Simulation summary

Rh2AsBi (P21/c), (010)-oriented surface, 9.8 Å slab
functional: DFT-HSE06
work function: 4.58 eV

Ir2AuZn3 (Cmmm), (010)-oriented surface, top layer AuZn, then Ir
functional: DFT-r2SCAN
work function: 4.91 eV

MnAl6 (Cmcm), (001)-oriented surface, top layer a half-occupied layer of Al, then Al
functional: DFT-r2SCAN
work function: 4.15 eV

LaRu2GeN (Cmcm), (100)-oriented surface, 3.9 Å slab
functional: DFT-r2SCAN
work function: 3.81 eV

SrPt2Ge2 (P4/nmm), (101)-oriented surface, top layer 2 Sr, then PtGe
functional: DFT-r2SCAN
work function: 2.05 eV

NbRuB (Pmma), (311)-oriented surface
functional: DFT-r2SCAN
work function: 4.48 eV

ZrTiSe2Te2, sheet
functional: DFT-PBEsol
work function: 5.03 eV

HfW7 (P4/mmm), (201)-oriented surface
functional: DFT-r2SCAN
work function: 4.10 eV

Zr3P (Pnma), (001)-oriented surface
functional: DFT-PBEsol
work function: 3.70 eV

Y3HfRh4 (P4/mmm), (100) surface, ending in 4 Rh over Y3Hf
functional: DFT-r2SCAN
work function: 4.00 eV

MoCo2B4 (Immm), (011)-oriented surface, top layer a half-occupied layer of Mo, then Co
functional: DFT-r2SCAN
work function: 4.45 eV

OsIr2 (Cmcm), (001) surface
functional: DFT-r2SCAN
work function: 5.54 eV

Ta3Ni2Si (Fd-3m), (100)-oriented surface, top layer a half-occupied layer of Si, then 2 Ni
functional: DFT-r2SCAN
work function: 4.80 eV

NbRhSi (Pnma), (210)-oriented surface, top layer Si, then Nb
functional: DFT-r2SCAN
work function: 4.63 eV

MnRhGe (Ima2), (110)-oriented surface, top layer Rh, then Mn
functional: DFT-r2SCAN
work function: 4.35 eV

vanadium tetraphosphide (C2/m), (001)-oriented surface, 19.5 Å slab
functional: DFT-r2SCAN
work function: 5.39 eV

Cu3O2(AsF6) (C2/m), (001) surface, ending in F over 2 F
functional: r2SCAN+rVV10
work function: 7.56 eV

YRuSi (Pnma), (100)-oriented surface, top layer Si, then Ru
functional: DFT-r2SCAN
work function: 4.47 eV

Li2PtIn8 (P4/mmm), (102)-oriented surface
functional: DFT-r2SCAN
work function: 3.83 eV

YFe2Ge2 (I4/mmm), (101)-oriented surface, top layer Y, then Fe
functional: DFT-r2SCAN
work function: 2.64 eV

Zr5CN4 (R-3m), (10-110)-oriented surface, top layer Zr5CN4, then Zr5CN4
functional: DFT-r2SCAN
work function: 2.34 eV

C40 CrSi2 (P6222), (10-11) surface, ending in half a plane of Si over Si
functional: DFT-r2SCAN
work function: 4.86 eV
experiment: CrSi2 (C40, P6222): work function 3.9 eV

ZrTiAl (P63/mmc), (10-10)-oriented surface
functional: DFT-r2SCAN
work function: 3.72 eV

CoNbGe2 (P4/nmm), (100)-oriented surface, 12.9 Å slab
functional: DFT-PBEsol
work function: 4.49 eV